First-principles data

| Crystal | Symmetry | Functional | Remark | Result |
|---|---|---|---|---|
| zeta-V4C3 | - | r2SCAN | - | cell volume V (hexagonal axes) 204.1 Å³; number of atoms in the cell 21 |
| AlGa2P2Sb | I-4m2 | PBEsol | - | cell volume V (Z = 2) 273.3 Å³ |
| AgCaI3 | P-3m1 | r2SCAN | - | cell volume V (10 atoms) 392.3 Å³ |
| AuPtRuV | Pmmm | r2SCAN+D3(BJ)-ATM | doubtful | cell volume V 59.31 Å³; number of formula units Z 1; volume per atom 14.83 Å³ |
| Cs4OBrI | I4mm | HSE06 | - | cell volume V (Z = 2) 648.9 Å³; volume per atom 46.35 Å³ |
| In3Lu5 | P63/mcm | MACE-MPA-0 (a learned potential that was trained on PBE), at its own relaxed structure and not DFT's | - | cell volume V (Z = 2) 434.9 Å³ |
| BiAcKCsTe4 | P2/m | PBEsol | - | cell volume V (Z = 1) 327.6 Å³; volume per atom 40.96 Å³ |
| Rb2H2S | C2/c | r2SCAN | - | cell volume V (20 atoms) 471.0 Å³; volume per atom 23.55 Å³ |
| YAsTe | Pnma | LAK | - | cell volume V (Z = 4) 322.4 Å³; volume per atom 26.87 Å³ |
| CaAlSi | I41md | r2SCAN | - | cell volume V (Z = 4) 264.0 Å³ |
| SnZn3S2Se2 | Cmm2 | PBEsol+D3(BJ) | doubtful: it relaxed to a cell whose proportions differ from the given one's by over 8% | cell volume V 344.7 Å³; number of atoms in the cell 16 |
| PtSnS2Se2 | C2/m | rVV10 | - | cell volume V (12 atoms) 285.7 Å³ |
| GaScN2 | Pmc21 | HSE06 | - | cell volume V 102.1 Å³; number of formula units Z 2 |
| anti-CdI2-type Ti2O | P-3m1 | r2SCAN | - | cell volume V 36.30 Å³; number of formula units Z 1 |
| Zr2HfScN | P4/mmm | PET-MAD-S 1.6 (machine-learned potential) | - | cell volume V (Z = 1) 93.89 Å³ |
| TeSe | P63/mmc | r2SCAN | - | cell volume V 106.3 Å³; number of formula units Z 2 |
| Ga10MnY2 | I4/mmm | r2SCAN | - | cell volume V 483.6 Å³; number of atoms in the cell 26 |
| Al3ZnRh4 | Pmmm | r2SCAN | - | cell volume V (8 atoms) 105.5 Å³; volume per atom 13.19 Å³ |
| Ga3Ni2Ti3 | P-62m | r2SCAN | - | cell volume V 115.5 Å³; number of formula units Z 1 |
| ZnSiN2 | R3m | PET-MAD-S 1.6+D3(BJ) (machine-learned potential) | - | cell volume V (hexagonal axes) 123.8 Å³; number of atoms in the cell 12 |
| ScTa3N6 | Ia-3 | r2SCAN | - | cell volume V (Z = 8) 937.6 Å³ |
| ZrRuN2 | R-3m | PW91 | - | cell volume V (hexagonal axes, Z = 3) 129.3 Å³ |
| GeSi2 | I-4m2 | GFN1-xTB (tight binding) | - | cell volume V 272.9 Å³; number of formula units Z 4 |
| Pb2ZrBaSe7 | Imma | SevenNet-l3i5 (machine-learned potential) | - | cell volume V (Z = 4) 1408 Å³ |
| KNaB2F8 | R-3 | HSE06 | - | cell volume V (hexagonal axes, 36 atoms) 495.0 Å³; volume per atom 13.75 Å³ |
| RuW3Ta4 | Pmmm | MACE-MPA-0 (machine-learned potential) | - | cell volume V 134.4 Å³; number of formula units Z 1 |
| ZrS2Br2 | C2/m | r2SCAN+rVV10 | - | cell volume V 526.6 Å³; number of formula units Z 4 |
| CoRh3Sb4P4 | P1 | MACE-MPA-0 (machine-learned potential) | - | cell volume V (Z = 1) 219.2 Å³; volume per atom 18.27 Å³ |
| GaRu3V8Lu3 | Pm-3m | PBE | - | cell volume V (Z = 1) 245.7 Å³ |
| Ni2PdCo | R3m | HSE06 | - | cell volume V (hexagonal axes) 153.9 Å³; number of atoms in the cell 12 |
| Sn4In2Pd3Ni3 | Imm2 | PBEsol | - | cell volume V (Z = 2) 443.8 Å³; volume per atom 18.49 Å³ |
| cubic AlLaO3 | Pm-3m | vdW-DF | - | cell volume V (5 atoms) 57.13 Å³ |